| Compound | Space group | Theory | Result |
|---|---|---|---|
| cubic Cs2AgErBr6 | Fm-3m, cubic | r2SCAN | conventional cell volume (40 atoms) 1408 Å³; volume per atom 35.20 Å³ |
| La2OTe2 | Ibam | TM | unit cell volume 555.1 Å³; number of formula units Z 4; volume per atom 27.76 Å³ |
| ScZrBi | P4/nmm | HSE06 | cell volume V (Z = 2) 145.4 Å³ |
| Ba2BiTaO6 | P4/mmm | PBEsol | unit cell volume 156.3 Å³; number of atoms in the cell 10; volume per atom 15.63 Å³ |